{"compound": "Ti2V3Co", "space_group": "R-3m", "method": "r2SCAN", "formation energy from the elements [eV per atom]": -0.12}
{"compound": "monoclinic K2SnBr4", "space_group": "C2/m", "method": "rev-vdW-DF2", "remark": "doubtful: it relaxed to a cell whose proportions differ from the given one's by over 8%", "formation energy from the elements [eV per atom]": -1.63}
{"compound": "tetragonal Zr6MnCu", "space_group": "I4/mmm", "method": "r2SCAN", "formation energy from the elements [eV per atom]": 0.01}
{"compound": "tetragonal Ca2SeH2", "space_group": "I4/mmm", "method": "SCAN", "formation energy from the elements [eV per atom]": -1.27}
{"compound": "rhombohedral Ga7P5Sb2", "space_group": "R3m", "method": "PBEsol+D3", "remark": "doubtful: it includes the strain energy of another functional's geometry", "formation energy from the elements [eV per atom]": -0.25}
{"compound": "V2Nb2S5Se3", "space_group": "Pm", "system": "spins ferromagnetic", "method": "rev-vdW-DF2", "formation energy from the elements [eV per atom]": -0.98}
{"compound": "tetragonal ZnCo3S4", "space_group": "I-42m", "method": "r2SCAN", "formation energy from the elements [eV per atom]": -0.61}
{"compound": "rhombohedral ordered AlP0.25As0.25Sb0.5", "space_group": "R3m", "method": "optB88-vdW", "remark": "doubtful: it includes the strain energy of another functional's geometry", "formation energy from the elements [eV per atom]": -0.39}
{"compound": "CdH2Se2O8", "space_group": "P21/c", "method": "r2SCAN", "formation energy from the elements [eV per atom]": -0.86}
{"compound": "Sc2RuGaC", "space_group": "P4/mmm", "method": "r2SCAN", "formation energy from the elements [eV per atom]": -0.60}
{"compound": "chalcopyrite copper gallium sulfide", "space_group": "I-42d", "method": "HSE06", "formation energy from the elements [eV per atom]": -0.72}
{"compound": "monoclinic K3Nd2YSe6", "space_group": "C2/m", "method": "r2SCAN+rVV10", "formation energy from the elements [eV per atom]": -2.04}
{"compound": "tetragonal BaLa2Se4", "space_group": "I-42d", "method": "r2SCAN", "formation energy from the elements [eV per atom]": -2.36}
{"compound": "tetragonal Ba4LaSbSe4", "space_group": "I4/m", "method": "r2SCAN+rVV10", "formation energy from the elements [eV per atom]": -2.17}
{"compound": "Y2In", "space_group": "P63/mmc", "method": "PBEsol", "formation energy from the elements [eV per atom]": -0.43}
{"compound": "rhombohedral NaAg3Ru4O12", "space_group": "R-3m", "method": "r2SCAN", "formation energy from the elements [eV per atom]": -0.91}